First-principles data

Compound  Symmetry  Method  Result
stannite Cu2HgSnSe4  -  HSE06  cell volume (Z = 2) 398.6 Å³
BaLuCuS3  Cmcm  PBEsol  conventional cell volume 519.4 Å³; number of formula units Z 4
R-Nb2O5  C2/m  LDA  volume of the conventional unit cell 187.0 Å³; number of atoms in the cell 14
MgCd2HgS4  Amm2  LDA  conventional cell volume 383.8 Å³; number of formula units Z 2; volume per atom 23.99 Å³
Au8Li  I4/mmm  LDA  cell volume 290.9 Å³; number of formula units Z 2; volume per atom 16.16 Å³
half-Heusler ScNiBi  -  LDA  volume of the conventional unit cell 228.4 Å³; number of atoms in the cell 12; volume per atom 19.03 Å³
TaPb2CGe2  I-4m2  PBEsol  cell volume V 266.8 Å³; number of atoms in the cell 12
C11H16O2S5  P21  r²SCAN+rVV10  unit-cell volume 722.2 Å³; number of atoms in the cell 68